Calculations on ZrNi5Si2 [Immm, No. 71] with r2SCAN yield a plasma frequency of 3.01 eV, a rms Fermi velocity of 2.63 ×10⁵ m/s, a resistivity times mean free path of 16.6 ×10⁻¹⁶ Ω m², a lowest plasma frequency of 2.52 eV, a highest plasma frequency of 3.32 eV and a resistivity times mean free path along best axis of 14.0 ×10⁻¹⁶ Ω m².
With r2SCAN, we obtain for a neutral Nb vacancy (site 2 of 5) in Ta3Nb5P8 [Cm] (32-atom cell, from the pure elements) a formation energy of 4.68 eV.
Calculations on substitutional Sm on the Mg site in MgB₂C₂ [Cmce, no. 64] (site 8f at 0 0.22 0.49, in the growth that favours it most) with r2SCAN with HSE06 band edges yield a formation energy with Fermi level in mid gap of 0.83 eV.
With r2SCAN with HSE06 band edges, we obtain for interstitial H in GaAl3N4 [Cm] a transition level above valence band (+1/-1) of 2.97 eV and a transition level below conduction band (+1/-1) of 1.92 eV.
With EAM (force field), we obtain for Co3Cu2Pd2Ni [P-4m2, No. 115] (remark: without LO-TO splitting) a highest zone-center phonon of 273 cm-1.
Calculations on Li on Ga's site next to Zn on Ga's site in wurtzite GaN [P63mc] with HSE06 (remark: shallow levels aren't counted) yield a lowest stable charge of -3 e.
With r2SCAN, we obtain for Pt2Ag3Zn4 [C2/m] a colour CIELAB (L*) of 90, a colour CIELAB (a*) of -4, a colour CIELAB (b*) of 22 and a colour CIELAB (C*) of 23.
Calculations on TaPtTe5 [Cmcm] with r2SCAN+D4 yield a barrier to sliding of 2.46 meV/Å² and a barrier to sliding, at the harder gap if there are two of 2.46 meV/Å².
With r2SCAN+U, we obtain for the (1 1 0) facet of Ni2Te3O8 [C2/c, No. 15] (O termination above Ni, from the bulk band edges) a surface electron affinity of 2.82 eV.
Calculations on Ta(BO3)(TeO3) [P31c, No. 159] with r2SCAN+rVV10 yield a density of 6.07 g/cm³ and a cohesive energy of 6.11 eV/atom.
Calculations on a BN/ZnPS3 van der Waals heterostructure with r2SCAN+rVV10 with HSE06 band edges yield an electron barrier from the lower sheet into the upper of 2.27 eV.
Calculations on Zn2PtO4 [Cmmm, No. 65] with RPA@r2SCAN yield a formation energy of -1.18 eV/atom.